Simulation summary

MgHg2ZnTe4 in P3m1 (+1.12% shear strain between [11-20] and [0001]) was studied in GW (G₀W₀@r2SCAN), where its theoretical direct gap Eg,dir equals 0.844 eV. Within HSE06, BaZrF6 (barium hexafluorozirconate) in Fm-3m (under biaxial strain of -0.75% in the (110) plane) is found to have a theoretical direct gap Eg,dir of 9.182 eV, a median photon energy of the optical transitions of 14.84 eV, a strain energy of 0.887 meV/atom and a direction-averaged in-plane stress σip (positive for tension) of -0.512 GPa. CSe2 in Pna21 was studied in HSE06, where its theoretical direct gap Eg,dir equals 3.033 eV. PbCd5S6 in R3 (using the PbCd5Se6 cell parameters) was studied in HSE06, where its theoretical direct gap Eg,dir equals 2.280 eV.